Computed values

Crystal  Symmetry  Functional  Result
BaNi2P2  I4/mmm  r2SCAN  α_sol (flat surface) 47 %; Q_LSP (−ε′/ε″) at 633 nm 0.12; optical reflectance for 633 nm light 38 %; light transmittance τv of a layer of thickness 10 nm under daylight illumination 53 %; reflectance difference between polarizations at 633 nm 13 points; ratio of the second-largest to the largest principal plasma energy 1
B2 AuZn  -  r2SCAN  α_sol (flat surface) 18 %; Q_LSP (−ε′/ε″) at 555 nm 1.00; optical reflectance for 555 nm light 69 %; light transmittance τv of a layer of thickness 10 nm under daylight illumination 28 %; reflectance difference between polarizations at 555 nm 0 points